{"compound": "3R-NbSe2", "space_group": "R3m", "system": "-1% biaxial strain in the (0001) plane", "experimental value": "unstrained NbSe2 (2H, P63/mmc): Sommerfeld coefficient 18.51 mJ/(mol K²)", "method": "PBEsol+DMFT", "linear specific heat coefficient γ [mJ/(mol K²)]": 7.683}
{"compound": "Zr3Rh4", "space_group": "R-3", "method": "DFT-r2SCAN", "vibrational entropy S_vib at T = 50 K [J/(mol K)]": 31.5, "vibrational entropy S_vib at T = 100 K [J/(mol K)]": 96.6, "vibrational entropy S_vib at T = 200 K [J/(mol K)]": 196.7, "vibrational entropy S_vib at T = 298 K [J/(mol K)]": 262.5, "vibrational entropy S_vib at T = 600 K [J/(mol K)]": 381.5, "vibrational entropy S_vib at T = 1000 K [J/(mol K)]": 470.4}
{"compound": "Hf3TiZn", "space_group": "Cmcm", "method": "PBEsol+DMFT", "linear specific heat coefficient γ [mJ/(mol K²)]": 19.835}
{"compound": "Pt₃CoLa₂Si₄", "space_group": "P4̄m2, #115", "method": "DFT-r2SCAN", "E_above_hull [meV/atom]": 0.0, "cohesive energy per atom [eV atom⁻¹]": 5.90, "total density of states (TDOS) at E_F [per eV per atom]": 0.42, "band value of the electronic specific heat coefficient [mJ/(mol K²)]": 10.0, "density ρ [g/cc]": 9.61, "ΔE_f with SOC [eV atom⁻¹]": -1.069}
{"compound": "FeSeO₄F", "space_group": "C2/c, #15", "method": "r²SCAN+U", "vibrational entropy S_vib at T = 50 K [J/(mol K)]": 10.5, "vibrational entropy S_vib at T = 100 K [J/(mol K)]": 37.1, "vibrational entropy S_vib at T = 200 K [J/(mol K)]": 93.1, "vibrational entropy S_vib at T = 298 K [J/(mol K)]": 140.0, "vibrational entropy S_vib at T = 600 K [J/(mol K)]": 242.2, "vibrational entropy S_vib at T = 1000 K [J/(mol K)]": 326.2}
{"compound": "D019 Co₃W", "space_group": "P6₃/mmc, #194", "system": "uniaxial [0001] strain of -3%", "method": "PBEsol+DMFT", "linear specific heat coefficient γ [mJ/(mol K²)]": 15.728}
{"compound": "ScSbO₄", "space_group": "I4₁md, #109", "method": "r²SCAN, quasi-harmonic to first order, at constant pressure, with the electrons' part, if any", "heat capacity at constant pressure at 300 K (r2SCAN) [J/(mol K)]": 111.0}
{"compound": "ZrBaNaF₇", "space_group": "Pnma, #62", "method": "DFT-r2SCAN", "vibrational entropy S_vib at T = 50 K [J/(mol K)]": 23, "vibrational entropy S_vib at T = 100 K [J/(mol K)]": 78, "vibrational entropy S_vib at T = 200 K [J/(mol K)]": 183, "vibrational entropy S_vib at T = 298 K [J/(mol K)]": 263, "vibrational entropy S_vib at T = 600 K [J/(mol K)]": 424, "vibrational entropy S_vib at T = 1000 K [J/(mol K)]": 549}
{"compound": "Co₄Mg₂AsP₃", "space_group": "Amm2, #38", "method": "PBEsol+DMFT", "linear specific heat coefficient γ [mJ/(mol K²)]": 17.03}
{"compound": "Na2O", "space_group": "Fm-3m", "experimental value": "heat capacity 68.2 J/(mol K) (C1 type, 298 K), standard entropy 75.1 J/(mol K) (298 K)", "method": "DFT-PBEsol", "average linear CTE at 300 K [ppm/K]": 25.95, "mean Gruneisen parameter ⟨γ⟩ (300 K)": 1.452, "molar heat capacity at constant pressure and 300 K [J/(mol K)]": 69.15, "third-law entropy at 298.15 K [J/(mol K)]": 75.09}
{"compound": "Ni3Si4", "space_group": "R-3m", "method": "DFT-r2SCAN", "E_above_hull [meV/atom]": 48, "cohesive energy per atom [eV atom⁻¹]": 5.04, "total density of states (TDOS) at E_F [per eV per atom]": 0.30, "band value of the electronic specific heat coefficient [mJ/(mol K²)]": 4.97, "density ρ [g/cc]": 5.36}
{"compound": "InAg₅Ba", "space_group": "Pnma, #62", "method": "DFT-r2SCAN", "E_above_hull [meV/atom]": 1, "cohesive energy per atom [eV atom⁻¹]": 2.90, "total density of states (TDOS) at E_F [per eV per atom]": 0.31, "band value of the electronic specific heat coefficient [mJ/(mol K²)]": 5.04, "density ρ [g/cc]": 8.44}
{"compound": "Pd₆Gd₂Si", "space_group": "R3̄m, #166", "method": "DFT-r2SCAN", "E_above_hull [meV/atom]": 0.0, "cohesive energy per atom [eV atom⁻¹]": 5.04, "total density of states (TDOS) at E_F [per eV per atom]": 0.32, "band value of the electronic specific heat coefficient [mJ/(mol K²)]": 6.84, "density ρ [g/cc]": 10.25}
{"compound": "NbTiBa₂O₆", "space_group": "P4/mmm, #123", "method": "PBEsol+DMFT", "linear specific heat coefficient γ [mJ/(mol K²)]": 7.04}
{"compound": "Sc₆Si₂AsSe₃", "space_group": "C2/m, #12", "method": "DFT-r2SCAN", "E_above_hull [meV/atom]": 20, "cohesive energy per atom [eV atom⁻¹]": 5.15, "total density of states (TDOS) at E_F [per eV per atom]": 0.20, "band value of the electronic specific heat coefficient [mJ/(mol K²)]": 5.8, "density ρ [g/cc]": 4.28}
{"compound": "Pd₃Pt₃Ge₂Si", "space_group": "P6̄, #174", "method": "PBEsol+DMFT", "linear specific heat coefficient γ [mJ/(mol K²)]": 3.771}
{"compound": "Ga₇V₆", "space_group": "Cm, #8", "method": "DFT-r2SCAN", "E_above_hull [meV/atom]": 93, "cohesive energy per atom [eV atom⁻¹]": 3.89, "total density of states (TDOS) at E_F [per eV per atom]": 0.49, "band value of the electronic specific heat coefficient [mJ/(mol K²)]": 15.1, "density ρ [g/cc]": 6.96}
{"compound": "Ca2TaNbO4F2", "space_group": "Pma2", "method": "r²SCAN, harmonic, at constant volume", "r2SCAN harmonic phonon heat capacity at 298 K [J/(mol K)]": 197}
{"compound": "beryllium monosulfide (BeS)", "space_group": "P6₃mc, #186", "experimental value": "BeS (F-43m): standard entropy 34 J/(mol K) (298 K)", "method": "DFT-r2SCAN", "vibrational entropy S_vib at T = 50 K [J/(mol K)]": 0.6, "vibrational entropy S_vib at T = 100 K [J/(mol K)]": 4.6, "vibrational entropy S_vib at T = 200 K [J/(mol K)]": 17.0, "vibrational entropy S_vib at T = 298 K [J/(mol K)]": 29.6, "vibrational entropy S_vib at T = 600 K [J/(mol K)]": 58.8, "vibrational entropy S_vib at T = 1000 K [J/(mol K)]": 82.8}
{"compound": "rock-salt scandium monocarbide", "space_group": "Fm3̄m, #225", "experimental value": "Sommerfeld coefficient 6 mJ/(mol K²) (low-temperature specific heat)", "method": "r²SCAN with the coupling to phonons", "r2SCAN Sommerfeld coefficient [mJ/(mol K²)]": 5.08}
{"compound": "Al₈RhIr₂", "system": "slab model of the (001) surface, ~11 Å thick, indexed on the ordered crystal's axes, outermost Al replaced by Ga", "method": "PBEsol+DMFT", "linear specific heat coefficient γ [mJ/(mol K²)]": 5.83}
{"compound": "GaRuNi₁₄", "space_group": "Amm2, #38", "method": "DFT-r2SCAN", "E_above_hull [meV/atom]": 65, "cohesive energy per atom [eV atom⁻¹]": 4.65, "total density of states (TDOS) at E_F [per eV per atom]": 1.14, "band value of the electronic specific heat coefficient [mJ/(mol K²)]": 43.0, "density ρ [g/cc]": 9.40}
{"compound": "Fe₃YGe₂", "space_group": "P6₃/mmc, #194", "method": "DFT-r2SCAN", "E_above_hull [meV/atom]": 17, "cohesive energy per atom [eV atom⁻¹]": 4.69, "total density of states (TDOS) at E_F [per eV per atom]": 0.56, "band value of the electronic specific heat coefficient [mJ/(mol K²)]": 7.98, "density ρ [g/cc]": 6.97}
{"compound": "AgCuMg₂", "space_group": "P4/mmm, #123", "method": "DFT-r2SCAN", "E_above_hull [meV/atom]": 30, "cohesive energy per atom [eV atom⁻¹]": 2.68, "total density of states (TDOS) at E_F [per eV per atom]": 0.27, "band value of the electronic specific heat coefficient [mJ/(mol K²)]": 2.56, "density ρ [g/cc]": 5.50}